DFT results

Within PBEsol, SrZnCl4 [No. 88] is found to have a cell volume of 588.6 Å³ and a number of atoms in the cell of 24.
TiAu3 [No. 221] was studied in PBEsol, where its cell volume equals 67.84 Å³ and its number of atoms in the cell equals 4.
Within vdW-DF3-opt2, C14 HfMn2 [P63/mmc] is found to have a cell volume (Z = 4) of 164.6 Å³ and a volume per atom of 13.72 Å³.
Ca6HfSe5S3 [No. 42] was studied in optB88-vdW, where its cell volume equals 1561 Å³, its number of formula units Z equals 4 and its volume per atom equals 26.01 Å³.
Pd3ZrSSe4 [No. 156] was studied in rev-vdW-DF2, where its cell volume equals 174.3 Å³ and its number of formula units Z equals 1.
LaV6Sn6 [No. 191] was studied in PBEsol, where its cell volume (Z = 1) equals 239.9 Å³ and its volume per atom equals 18.45 Å³.
Ba3SrNi2Bi2O12 [No. 115] was studied in PBEsol, where its cell volume equals 266.1 Å³ and its number of formula units Z equals 1.
Within PBEsol, SnSi4CGe4 [R3m] is found to have a cell volume (hexagonal axes) of 606.6 Å³ and a number of formula units Z of 3.
YbAsO4 [No. 141] was studied in r2SCAN, where its cell volume (24 atoms) equals 300.6 Å³ and its volume per atom equals 12.52 Å³.
Within r²SCAN+U, CuNi4O5 [No. 63] is found to have a cell volume of 372.4 Å³, a number of atoms in the cell of 40 and a volume per atom of 9.310 Å³.
Within r2SCAN, RbSc(SeO3)2 [No. 148] is found to have a cell volume (hexagonal axes, Z = 3) of 493.2 Å³.
Within r2SCAN, ZrTaSi4 [No. 3] is found to have a cell volume of 277.5 Å³ and a number of formula units Z of 3.
Within PBE, SrZn5 [No. 191] is found to have a cell volume of 113.6 Å³, a number of formula units Z of 1 and a volume per atom of 18.93 Å³.
Within r²SCAN+D4, (Se5S3)(Br2)2 [No. 8] is found to have a cell volume of 778.6 Å³ and a number of formula units Z of 2.
MgSnN2 [No. 122] was studied in PBEsol, where its cell volume equals 223.1 Å³ and its number of formula units Z equals 4.
cubic perovskite YAlO3 [Pm-3m] was studied in optB88-vdW, where its cell volume equals 51.41 Å³ and its number of atoms in the cell equals 5.
Within PET-OMat-S (machine-learned potential), Zr2CP [No. 164] is found to have a cell volume (Z = 1) of 62.65 Å³ and a volume per atom of 15.66 Å³.
Within PBEsol, PdAg [No. 12] is found to have a cell volume of 124.1 Å³ and a number of formula units Z of 4.
L12 TaCo3 [Pm-3m] was studied in PBEsol, where its cell volume equals 46.18 Å³ and its number of atoms in the cell equals 4.
Al2SnSe4 [No. 87] was studied in r²SCAN+rVV10, where its cell volume equals 368.2 Å³ and its number of atoms in the cell equals 14.
Within PBEsol, Y2Ag4GaSi3 [Amm2] is found to have a cell volume (Z = 2) of 362.2 Å³ and a volume per atom of 18.11 Å³.
Within PET-OMat-S (machine-learned potential), Y2CoNi3Si2Ge2 [No. 24] is found to have a cell volume (Z = 4) of 614.7 Å³.
Ga(NH3)I3 [R3] was studied in r²SCAN+D4, where its cell volume (hexagonal axes, Z = 3) equals 661.0 Å³.
Ra3Sc4O9 [No. 166] was studied in r2SCAN, where its cell volume (hexagonal axes) equals 712.8 Å³ and its number of formula units Z equals 3.